Computed values

- molybdenum(VI) oxide (space group P2/c): r2SCAN+U unit cell volume (Z = 4) 216.0 Å³
- Cd₂PI (space group P3m1): rev-vdW-DF2 cell volume V (Z = 1) 127.6 Å³
- tetragonal perovskite SRO (space group I4/mcm): CHGNet 0.3.0 (machine-learned potential) conventional cell volume 250.9 Å³, number of formula units Z 4, volume per atom 12.54 Å³
- CaLaRh4Ge4 (space group P4/mmm): PBEsol unit cell volume 178.7 Å³, number of formula units Z 1
- B₆AsSb₅ (space group P3m1): SevenNet-0 (machine-learned potential) unit cell volume 211.5 Å³, number of formula units Z 1, volume per atom 17.63 Å³
- TiBrI₂ (space group Ama2): rVV10 (remark: doubtful) unit-cell volume (16 atoms) 529.3 Å³, volume per atom 33.08 Å³
- ordered Zr₀.₅Ti₀.₅Si (space group Pmm2): PBE volume of the unit cell (4 atoms) 65.64 Å³
- Mo₆W (space group R3̄): EAM (force field) unit cell volume (hexagonal axes, Z = 3) 329.6 Å³, volume per atom 15.70 Å³
- Ni₆Co₃Mn (space group P2₁/m): r2SCAN volume of the unit cell 217.8 Å³, number of atoms in the cell 20, volume per atom 10.89 Å³
- VO(AsO4) (space group P4/n): r2SCAN+U cell volume V (Z = 2) 172.2 Å³
- InGaSb2 (space group R-3m): PBEsol unit cell volume (hexagonal axes, 12 atoms) 303.3 Å³, volume per atom 25.28 Å³
- Ta3Ir (space group Pm-3n): PET-OMat-S (machine-learned potential) cell volume (Z = 2) 138.1 Å³
- Ni₂MnMgN (space group P4/mmm): PBEsol unit-cell volume 54.48 Å³, number of atoms in the cell 5
- tetragonal tungsten(VI) oxide (space group P4/ncc): PBEsol volume of the unit cell 213.8 Å³, number of atoms in the cell 16
- SrSbAs2 (space group C2/m): HISS unit cell volume 453.8 Å³, number of formula units Z 4
- Ti₂Hf₃Sc (space group Amm2): PET-OMAD-S (machine-learned potential) volume of the conventional unit cell (12 atoms) 242.2 Å³
- Ba2IrGe2 (space group C2/m): r2SCAN cell volume 577.6 Å³, number of atoms in the cell 20
- VHfSSe₃ (space group P3m1): rev-vdW-DF2 cell volume 259.9 Å³, number of formula units Z 2
- Sc2InGaSe6 (space group P-6m2): PBEsol conventional cell volume 251.8 Å³, number of atoms in the cell 10
- zinc-blende CdTe (space group F-43m): PET-MAD-S 1.6 (machine-learned potential) cell volume (8 atoms) 281.5 Å³
- Zr₂VTaSe₈ (space group P1̄): r2SCAN+rVV10 cell volume V (12 atoms) 286.7 Å³, volume per atom 23.89 Å³
- wolframite indium niobate: PBEsol unit cell volume 144.5 Å³, number of atoms in the cell 12
- C18H10Te4 (space group P-1): PET-OMat-S+D3(BJ) (machine-learned potential) unit cell volume 400.2 Å³, number of atoms in the cell 32
- SnNi₂Y₂ (space group Immm): HSE12s volume of the conventional unit cell (10 atoms) 197.0 Å³